Q: What does r2SCAN give for barium titanium vanadium sulfide (Ba₂TiVS₆) [P3̄m1, no. 164]?
A: The paramagnetic Curie–Weiss temperature is -159 K.

Task: estimate the r2SCAN result for Y7Mg2Co2 [Imm2] (remark: With all its spins parallel, the crystal lies 33 meV per spin above this order in r2SCAN, which is far more than in the model. So its spins don't follow the model, and none of these values can be relied on).
Answer: paramagnetic Curie–Weiss temperature 327 K

Q: What does r²SCAN+U give for potassium manganese vanadium oxide (K₂MnV₂O₇) [P4̄2₁m, no. 113]?
A: The paramagnetic Curie–Weiss temperature is -3.5 K.

Task: estimate the r2SCAN result for cobalt chromium sulfide (CoCrS₃) [P2₁/m, no. 11].
Answer: paramagnetic Curie–Weiss temperature 190 K